Simulation summary

| Compound | Symmetry | Method | States at Fermi level with spin-orbit coupling [per eV per atom] |
|---|---|---|---|
| AuGeTe4 | C2/m | r²SCAN+rVV10 | 0.48 |